Calculated properties

Formula & Symmetry & Method & Result \\
\hline
CoZnOS & P3m1 & MACE-MPA-0 (machine-learned potential) & cell volume V 63.38 Å³; number of atoms in the cell 4 \\
Ti₂Mo & Cmcm, no. 63 & DFT-PBEsol & unit cell volume (12 atoms) 190.4 Å³ \\